| Crystal | Space group | Functional | Result |
|---|---|---|---|
| tetragonal CaYSn6 | No. 123 | DFT-r2SCAN | E_above_hull 59 meV per atom; E_coh per atom 3.61 eV atom⁻¹; DOS at EF 0.39 per eV per atom; unenhanced Sommerfeld coefficient γ 7.36 mJ/(mol K²); theoretical density 6.66 g/cm3; E_form (SOC) -0.385 eV atom⁻¹ |
| hexagonal Mg14CuGa | No. 187 | DFT-r2SCAN | E_above_hull 59 meV per atom; E_coh per atom 1.91 eV atom⁻¹; DOS at EF 0.29 per eV per atom; unenhanced Sommerfeld coefficient γ 11.0 mJ/(mol K²); theoretical density 2.35 g/cm3 |
| hexagonal Hf3Pt2CuZn3 | No. 189 | DFT-r2SCAN | E_above_hull 0.0 meV per atom; E_coh per atom 5.00 eV atom⁻¹; DOS at EF 0.60 per eV per atom; unenhanced Sommerfeld coefficient γ 12.69 mJ/(mol K²); theoretical density 13.16 g/cm3; E_form (SOC) -0.700 eV atom⁻¹ |
| monoclinic Cu2GaSe2S | No. 9 | DFT-r2SCAN | E_above_hull 0.0 meV per atom; E_coh per atom 3.61 eV atom⁻¹; DOS at EF 0.50 per eV per atom; unenhanced Sommerfeld coefficient γ 7.08 mJ/(mol K²); theoretical density 5.30 g/cm3 |
| Tl3CrU3S8 | R-3m | r2SCAN+rVV10 | E_above_hull 78 meV per atom; E_coh per atom 4.82 eV atom⁻¹; DOS at EF 0.33 per eV per atom; unenhanced Sommerfeld coefficient γ 11.6 mJ/(mol K²); theoretical density 6.75 g/cm3; E_form (SOC) -1.223 eV atom⁻¹ |
| monoclinic Au2Zn8In | No. 12 | DFT-r2SCAN | E_above_hull 109 meV per atom; E_coh per atom 1.94 eV atom⁻¹; DOS at EF 0.24 per eV per atom; unenhanced Sommerfeld coefficient γ 6.3 mJ/(mol K²); theoretical density 9.28 g/cm3; E_form (SOC) -0.039 eV atom⁻¹ |
| tetragonal Cu3SiO4 | No. 121 | DFT-r2SCAN | E_above_hull 144 meV per atom; E_coh per atom 4.84 eV atom⁻¹; DOS at EF 0.61 per eV per atom; unenhanced Sommerfeld coefficient γ 11.60 mJ/(mol K²); theoretical density 5.34 g/cm3 |
| tetragonal Zr4RhGa | No. 97 | DFT-r2SCAN | E_above_hull 12 meV per atom; E_coh per atom 5.72 eV atom⁻¹; DOS at EF 0.69 per eV per atom; unenhanced Sommerfeld coefficient γ 9.78 mJ/(mol K²); theoretical density 7.47 g/cm3 |